Computed values

compound & symmetry & system & functional & remark & result \\
\hline
LiRhF6 & R-3 & (0001) surface, ending in half a plane of Li over 3 F & r2SCAN & - & height of occupied surface states above the valence-band maximum (VBM) 0.14 eV; half the trace of the surface stress tensor (tensile positive) -0.4 N/m \\
La$_{3}$NiAlS$_{7}$ (11$\bar{2}$0) & P6$_{3}$, no. 173 & outermost layer half a plane of S, subsurface half a plane of Ni$_{2}$Al$_{2}$S$_{2}$, half a plane of S and La & r2SCAN & - & height of occupied surface states above the valence-band maximum (VBM) 0.50 eV; unoccupied surface-state position below the conduction band edge 0.49 eV; half the trace of the surface stress tensor (tensile positive) -0.1 N/m \\
β-BaZrF$_{6}$ (201) & - & outermost layer 4 F, subsurface 2 F & r2SCAN & - & height of occupied surface states above the valence-band maximum (VBM) 0.33 eV; half the trace of the surface stress tensor (tensile positive) 1.4 N/m \\
InGa2N3 & Cmc21 & (310) surface, ending in InGa2N2 over N & r2SCAN & - & height of occupied surface states above the valence-band maximum (VBM) 0.10 eV; unoccupied surface-state position below the conduction band edge 0.11 eV; half the trace of the surface stress tensor (tensile positive) -1.2 N/m \\
2H-CuAlO2 & P63/mmc & (10-11) surface, ending in half a plane of Al over O & r2SCAN & - & height of occupied surface states above the valence-band maximum (VBM) 0.20 eV; unoccupied surface-state position below the conduction band edge 1.19 eV; half the trace of the surface stress tensor (tensile positive) -0.1 N/m \\
TlPrMo$_{2}$O$_{8}$ (112) & P4/nnc, no. 126 & outermost layer O, subsurface O and O & r2SCAN & 4f levels left out & height of occupied surface states above the valence-band maximum (VBM) 0.25 eV; half the trace of the surface stress tensor (tensile positive) 1.1 N/m \\
BaTa$_{2}$O$_{6}$ (001) & Pmma, no. 51 & outermost layer 2 O, subsurface Ta$_{2}$O$_{2}$ & r2SCAN & - & height of occupied surface states above the valence-band maximum (VBM) 0.54 eV; half the trace of the surface stress tensor (tensile positive) 2.4 N/m \\
ZnSnF$_{6}$ (0001) & R$\bar{3}$, no. 148 & outermost layer half a plane of Zn, subsurface 3 F & r2SCAN & - & height of occupied surface states above the valence-band maximum (VBM) 0.48 eV; half the trace of the surface stress tensor (tensile positive) 0.1 N/m \\
zinc-blende AlN (110) & - & outermost layer AlN, subsurface AlN & r2SCAN & - & height of occupied surface states above the valence-band maximum (VBM) 0.55 eV; half the trace of the surface stress tensor (tensile positive) -1.0 N/m \\
HfGeO4 & I41/a & (101) surface, ending in HfO over O & r2SCAN & - & height of occupied surface states above the valence-band maximum (VBM) 0.49 eV; unoccupied surface-state position below the conduction band edge 0.35 eV; half the trace of the surface stress tensor (tensile positive) 1.1 N/m \\
Pr(HF)(BF$_{4}$)$_{2}$F (10$\bar{1}$) & P2$_{1}$/m, no. 11 & outermost layer F (out of 4 F), subsurface F (out of F$_{2}$B), H, FB (out of F$_{2}$B), 3 F (out of 4 F) and FB & r2SCAN & 4f levels left out & height of occupied surface states above the valence-band maximum (VBM) 0.91 eV; unoccupied surface-state position below the conduction band edge 0.57 eV; half the trace of the surface stress tensor (tensile positive) 0.5 N/m \\
Sc2(SO4)3 & R-3c & (10-14) surface, ending in ScO2 over O & r2SCAN & - & height of occupied surface states above the valence-band maximum (VBM) 0.14 eV; unoccupied surface-state position below the conduction band edge 0.38 eV; half the trace of the surface stress tensor (tensile positive) 0.2 N/m \\
SrAs$_{2}$O$_{4}$ (60$\bar{1}$) & C2, no. 5 & outermost layer As (out of SrAsO), subsurface O, AsO, O, SrAsO, O, AsO, O, SrO (out of SrAsO) and SrAsO & r2SCAN+rVV10 & - & height of occupied surface states above the valence-band maximum (VBM) 0.19 eV; half the trace of the surface stress tensor (tensile positive) 0.1 N/m \\
LiZnPO4 & Pna21 & (010) surface, ending in O over LiZnPO2 & r2SCAN & - & height of occupied surface states above the valence-band maximum (VBM) 0.48 eV; unoccupied surface-state position below the conduction band edge 0.20 eV; half the trace of the surface stress tensor (tensile positive) 0.3 N/m \\
BaMo$_{2}$O$_{2}$(P$_{2}$O$_{7}$)$_{2}$ (010) & P2$_{1}$/c, no. 14 & outermost layer half a plane of O, subsurface half a plane of O, MoP, O, O, O, O, P, O, O, Ba, O, O, P, O, O, O, O, MoP, 2 O, 2 O and MoP & r2SCAN+U & - & height of occupied surface states above the valence-band maximum (VBM) 0.39 eV; unoccupied surface-state position below the conduction band edge 1.16 eV; half the trace of the surface stress tensor (tensile positive) 1.7 N/m \\
ZnO & P63mc & (21-30) surface, ending in ZnO over Zn2O2 & r2SCAN & - & height of occupied surface states above the valence-band maximum (VBM) 0.14 eV; half the trace of the surface stress tensor (tensile positive) -0.6 N/m \\
CsNH$_{2}$SO$_{3}$ (001) & P2$_{1}$/c, no. 14 & outermost layer half a plane of H, subsurface HO & r2SCAN & - & height of occupied surface states above the valence-band maximum (VBM) 0.16 eV; half the trace of the surface stress tensor (tensile positive) 0.2 N/m \\
NiP2O6 & C2/c & (110) surface, ending in half a plane of Ni over Ni and O & r2SCAN+U & - & height of occupied surface states above the valence-band maximum (VBM) 0.15 eV; unoccupied surface-state position below the conduction band edge 1.66 eV; half the trace of the surface stress tensor (tensile positive) -0.4 N/m \\